Simulation summary

r2SCAN with HSE06 band edges gives a nitrogen vacancy in rhombohedral Al3O3N (R-3m) (remark: further charges may be stable) a zero phonon line (electron capture at charge +2) of 4.13 eV, a relaxation energy (electron capture at charge +2) of 1.47 eV, a mean phonon energy (electron capture at charge +2) of 72 meV, a lower bound on the Huang Rhys factor (electron capture at charge +2) of 20.6, a classical barrier to nonradiative capture (electron capture at charge +2) of 1.20 eV and an emission peak if radiative (electron capture at charge +2) of 2.66 eV.